Computed values

r²SCAN gives cubic BaMoO₃ ((001) in-plane biaxial strain of +3.6%, no out-of-plane cell relaxation) a lowest zone-center optical phonon frequency (negative if imaginary) of 119.9 cm-1.